{"compound": "tetragonal ZrP2Se6", "space_group": "P4_2/m, #84", "method": "r2SCAN meta-GGA", "B0 [GPa]": 22}